LiMg2Rh [#225] / DFT (r2SCAN) / convex hull distance ΔE_hull: 0.0 meV per atom / cohesive energy Ec: 2.97 eV atom⁻¹ / DOS at the Fermi level: 0.33 per eV per atom / band value of the electronic specific heat coefficient: 3.08 mJ/(mol K²) / volumetric mass density: 4.13 g/cm³